DFT results

compound  symmetry  method  result
BiSBr  P-1  PET-OMAD-S+D3(BJ) (machine-learned potential)  volume of the unit cell 152.2 Å³; number of atoms in the cell 6
HfScAcBaO6  P-1  r²SCAN  volume of the unit cell (Z = 2) 284.4 Å³
L12 Fe3Pt  Pm-3m  EAM (force field)  volume of the unit cell (Z = 1) 47.73 Å³
Zr3S4  Pm-3m  r2SCAN+rVV10  volume of the unit cell 137.3 Å³; number of formula units Z 1
Rh7Y4Ge6  I4/mmm  r²SCAN  volume of the unit cell (34 atoms) 605.9 Å³
Al5MoSc2  I4mm  PBEsol  volume of the unit cell 268.6 Å³; number of atoms in the cell 16
Be11C4N2  R-3m  r2SCAN+rVV10  volume of the unit cell (hexagonal axes, Z = 3) 361.6 Å³; volume per atom 7.090 Å³
Ni2Y6Sb  Immm  r²SCAN  volume of the unit cell (Z = 4) 931.7 Å³
Sc3Te2Se2  C2/m  r²SCAN  volume of the unit cell (Z = 2) 356.2 Å³
half-Heusler NiTbSb  -  r²SCAN  volume of the unit cell (12 atoms) 254.0 Å³
FeTi5Ge2  P-4m2  PBEsol  volume of the unit cell 115.3 Å³; number of formula units Z 1; volume per atom 14.41 Å³
PuAc2Tl3S6  C2/m  r2SCAN+rVV10  volume of the unit cell 708.2 Å³; number of formula units Z 2; volume per atom 29.51 Å³
MoSnIn2O8  Cmmm  PET-MAD-S 1.6 (machine-learned potential)  volume of the unit cell 295.2 Å³; number of atoms in the cell 24
NbCoSi2  Pbam  r²SCAN  volume of the unit cell 624.0 Å³; number of atoms in the cell 48
OsO4  I-42m  rev-vdW-DF2  volume of the unit cell 160.9 Å³; number of atoms in the cell 10; volume per atom 16.09 Å³
hcp Fe  -  LDA  volume of the unit cell 19.14 Å³; number of atoms in the cell 2
Al9NiPt5  R3  HSE06  volume of the unit cell (hexagonal axes) 699.9 Å³; number of atoms in the cell 45
Zn6HgCdSe8  P3m1  PET-MAD-S 1.6 (machine-learned potential)  volume of the unit cell 388.5 Å³; number of formula units Z 1; volume per atom 24.28 Å³
TiZrSi4  Pmmn  PBE  volume of the unit cell 187.5 Å³; number of atoms in the cell 12; volume per atom 15.63 Å³
Pt2Sc3Mg3  P-62m  optB88-vdW  volume of the unit cell 163.6 Å³; number of formula units Z 1
CdHg3Se2Te2  Pmm2  Stillinger-Weber (force field)  volume of the unit cell 246.5 Å³; number of formula units Z 1
GaBSb2  P3m1  RPBE  volume of the unit cell (Z = 1) 97.51 Å³; volume per atom 24.38 Å³
BaSbBr  Fdd2  PBEsol  volume of the unit cell (24 atoms) 905.1 Å³; volume per atom 37.71 Å³
orthorhombic perovskite NaSbO3  -  r²SCAN  volume of the unit cell 226.0 Å³; number of formula units Z 4